Calculated properties

r2SCAN+rVV10 gives Cl1 F2 Ge1 Tl1 in No. 11 a VB1–VB2 splitting of 0.02 eV.